Sc2MoIr5B2 in P4/mbm was studied in r²SCAN, where its energy above the convex hull equals 87 meV per atom, its cohesive energy Ec equals 6.88 eV/atom, its Fermi-level density of states equals 0.45 per eV per atom, its γ_bare equals 10.6 mJ/(mol K²), its mass density equals 14.07 g/cc and its formation energy with SOC equals -0.696 eV/atom.
Within PBEsol+DMFT, TiCo2Ga in Fm-3m ((001) plane strained biaxially by +1.5%) is found to have an electronic specific heat coefficient of 20.036 mJ/(mol K²).
Within r²SCAN+rVV10, Ni5RhSe12 in C2/m is found to have an energy above the convex hull of 15 meV per atom, a cohesive energy Ec of 3.85 eV/atom, a Fermi-level density of states of 0.21 per eV per atom, a γ_bare of 9.0 mJ/(mol K²) and a mass density of 6.56 g/cc.
ScNiCu in Cmcm was studied in r²SCAN, where its energy above the convex hull equals 14 meV per atom, its cohesive energy Ec equals 4.54 eV/atom, its Fermi-level density of states equals 0.67 per eV per atom, its γ_bare equals 4.71 mJ/(mol K²) and its mass density equals 6.38 g/cc.